Computed values

Within r²SCAN + SOC, LaInGeS4 (P21) is found to have an equilibrium electron-hole pair density of the undoped crystal at 900 K of 4.2e+15 cm^-3.
Within HSE06 + SOC, AgBiIn4S8 (R3m) is found to have an equilibrium electron-hole pair density of the undoped crystal at 600 K of 1e+17 cm^-3 and an equilibrium electron-hole pair density of the undoped crystal at 900 K of 1.5e+18 cm^-3.